Computed values

Calculations on BaCd2P2 (P-3m1, no. 164) with r²SCAN yield a cell volume of 128.9 Å³ and a number of formula units Z of 1.
With HSE06, we obtain for Pd6Te5S (R32, no. 155) a cell volume (hexagonal axes) of 738.8 Å³ and a number of atoms in the cell of 36.
Calculations on L12 YPt3 (Pm-3m) with r²SCAN yield a volume of the conventional unit cell of 68.76 Å³ and a number of atoms in the cell of 4.
With r²SCAN+rVV10, we obtain for CoVF8 (P2_1, no. 4) a unit cell volume (20 atoms) of 258.6 Å³ and a volume per atom of 12.93 Å³.
Calculations on CaSiN2 (Pbca) with optB88-vdW yield a unit cell volume of 778.9 Å³ and a number of formula units Z of 16.
Calculations on Y2Ni2S5 (P4/mmm, no. 123) with r²SCAN+rVV10 yield a volume of the conventional unit cell of 188.5 Å³ and a number of atoms in the cell of 9.
With PBE, we obtain for CuFeOS (P3m1, no. 156) (remark: not the ground state) a volume of the conventional unit cell of 58.78 Å³ and a number of atoms in the cell of 4.
Calculations on PbSb3OSe4F (C2/m) with HSE06+D3 yield a unit cell volume (Z = 4) of 918.8 Å³.
Calculations on TaTe4 (P4/mcc, no. 124) with optB88-vdW yield a cell volume (Z = 2) of 312.3 Å³.
With PBE, we obtain for SrPbTi2O6 (Pmm2, no. 25) a unit-cell volume (Z = 1) of 138.5 Å³.
With LDA, we obtain for Hg2BiCl (R3m) (remark: doubtful: it relaxed to a cell whose proportions differ from the given one's by over 8%) a unit-cell volume (hexagonal axes, 12 atoms) of 333.4 Å³.
With r²SCAN, we obtain for BAl4N2P3 (I-4m2, no. 119) a conventional cell volume of 283.2 Å³ and a number of formula units Z of 2.
With r²SCAN+rVV10, we obtain for ordered Cd0.75Zn0.25Te (P6_3mc, no. 186) a unit cell volume of 526.2 Å³ and a number of atoms in the cell of 16.
Calculations on CsRb (P21/m) with PBE yield a unit cell volume (4 atoms) of 316.1 Å³.
With r²SCAN+U+rVV10, we obtain for CuFe2Cl6 (Cc, no. 9) a conventional cell volume of 860.0 Å³ and a number of atoms in the cell of 36.
Calculations on In2CS (R-3m, no. 166) with r²SCAN yield a unit cell volume (hexagonal axes) of 202.9 Å³ and a number of atoms in the cell of 12.
Calculations on W2Mo (Cmcm, no. 63) with HSE06 yield a unit cell volume (12 atoms) of 188.1 Å³.
Calculations on Sc5Sb2P2Se (C2/m, no. 12) with PBEsol yield a cell volume V of 419.2 Å³ and a number of formula units Z of 2.
Calculations on Dy3CoAlS7 (P63) with PBE yield a volume of the unit cell of 482.4 Å³, a number of formula units Z of 2 and a volume per atom of 20.10 Å³.
With EAM (force field), we obtain for Co2Ni2CuAl5 (P2/m, no. 10) a cell volume V (10 atoms) of 132.8 Å³ and a volume per atom of 13.28 Å³.
Calculations on Mn2OCl2 (Fddd, no. 70) with r²SCAN+U yield a unit cell volume of 731.6 Å³, a number of atoms in the cell of 40 and a volume per atom of 18.29 Å³.
With PET-OMat-S (machine-learned potential), we obtain for TaW5Mo2 (I4/mmm, no. 139) a conventional cell volume of 260.6 Å³ and a number of atoms in the cell of 16.
Calculations on YNb3O6 (Cmc2_1, no. 36) with r²SCAN yield a cell volume V of 514.4 Å³ and a number of formula units Z of 4.
Calculations on Ir3Zn2Ga2 (R-3m) with r²SCAN yield a unit cell volume (hexagonal axes, 21 atoms) of 314.2 Å³.
With PBE+D3(BJ), we obtain for In2SeS (P3m1) a unit cell volume of 442.2 Å³ and a number of formula units Z of 4.
With PET-OMat-S (machine-learned potential), we obtain for W3TiSi8 (Immm, no. 71) a unit cell volume of 330.0 Å³ and a number of formula units Z of 2.
Calculations on Y2PdSn (Fm-3m, no. 225) with r²SCAN+rVV10 yield a volume of the unit cell (Z = 4) of 381.9 Å³.
With r²SCAN, we obtain for Na3Ru4P4 (I4/mmm) a unit-cell volume (22 atoms) of 363.0 Å³ and a volume per atom of 16.50 Å³.
With r²SCAN+rVV10, we obtain for ErCCl (C2/m, no. 12) a volume of the conventional unit cell (Z = 4) of 227.6 Å³.
With SevenNet-l3i5+D3(BJ) (machine-learned potential), we obtain for Zn4Ta2O9 (P-3c1, no. 165) a volume of the unit cell of 334.9 Å³ and a number of formula units Z of 2.
With r²SCAN+rVV10, we obtain for Sc4Al3N7 (R3m) a unit-cell volume (hexagonal axes) of 419.7 Å³ and a number of atoms in the cell of 42.
Calculations on FeCr2S4 (C2/m, no. 12) with r²SCAN yield a cell volume (14 atoms) of 189.8 Å³.